Calculated properties

| Crystal | Symmetry | Method | Result |
|---|---|---|---|
| HfTi₂Ni₂Pd₂As₄ | Pm, monoclinic | DFT-r2SCAN | average Bader charge of Hf 1.70 e; average Bader charge of Ti 1.47 e; average Bader charge of Ni -0.20 e; average Bader charge of Pd -0.47 e; average Bader charge of As -0.82 e |
| YGe₂ | Cmmm, orthorhombic | DFT-r2SCAN | average Bader charge of Y 1.64 e; average Bader charge of Ge -0.82 e |
| LaCe2Ge | P21/m | DFT-r2SCAN | average Bader charge of La 1.25 e; average Bader charge of Ce 0.25 e; average Bader charge of Ge -1.74 e |
| Ca2Mg3Ir | P63/mmc | DFT-r2SCAN | average Bader charge of Ca 1.26 e; average Bader charge of Ir -4.22 e |
| Ag2CuSiS4 | I-4 | DFT-r2SCAN | average Bader charge of Ag 0.48 e; average Bader charge of Cu 0.64 e; average Bader charge of Si 2.66 e; average Bader charge of S -1.07 e |
| Rb5AuH4 | C2/m | r²SCAN+rVV10 | average Bader charge of Rb 0.77 e; average Bader charge of Au -0.79 e; average Bader charge of H -0.77 e |
| LaPd₉Au₃ | C2/m, monoclinic | DFT-r2SCAN | average Bader charge of La 1.77 e; average Bader charge of Pd -0.11 e; average Bader charge of Au -0.27 e |
| iridium tetrafluoride | Fdd2, orthorhombic | DFT-r2SCAN | average Bader charge of Ir 2.17 e; average Bader charge of F -0.54 e |
| Ca₈Pt₂In | C2/m, monoclinic | DFT-r2SCAN | average Bader charge of Ca 1.18 e; average Bader charge of Pt -3.29 e; average Bader charge of In -2.87 e |
| Sc₃Te₄ | Cmmm, orthorhombic | r²SCAN+rVV10 | average Bader charge of Sc 1.63 e; average Bader charge of Te -1.23 e |
| Cs3LuV2O8 | P21/m | DFT-r2SCAN | average Bader charge of Cs 0.87 e; average Bader charge of Lu 2.27 e; average Bader charge of V 2.23 e; average Bader charge of O -1.17 e |
| Rb₁₀O₃Br₄ | I4/mmm, tetragonal | r²SCAN+rVV10 | average Bader charge of Rb 0.80 e; average Bader charge of O -1.52 e; average Bader charge of Br -0.85 e |